Simulation summary

Crystal	Symmetry	Theory	Remark	Magnetic moment [μB per formula unit]
SnFe3Ge2	P6/mmm	rev-vdW-DF2	other calculations of this phase find no net moment	4.03
Ca2ScTaO6	R3	r2SCAN	-	0.00
Ca2MnBiO6	C2/m	r2SCAN	not the ground state	3.16
La2ZnCrO6	R-3	HSE06	another spin order may be lower	2.0
TiIrP	P63mc	r2SCAN	-	0.00
LaThB2N2	P21/m	r2SCAN	-	0.00
La4Au2O	I4/mmm	r2SCAN	-	0.2
RaMnGaN4	I-4	r2SCAN	-	0.00
Sr2MnO3	Immm	PBEsol+U+SOC	-	3.64
K2CoPdF6	P21/c	r²SCAN+U	-	1.0
Mg3VRh4	P4/mmm	PBEsol	-	0.18
Sc2NiSi3	Fmmm	r2SCAN	-	0.00
Sn3VS2Se6	P3m1	LDA	another spin order may be lower	1.14
LiAmVF6	P-31c	r²SCAN+U	-	9.0
Ta2Ni2RuSi	Cmcm	r2SCAN	-	0.00
NaSmTe2	R-3m	r²SCAN+rVV10	4f moments left out	0.00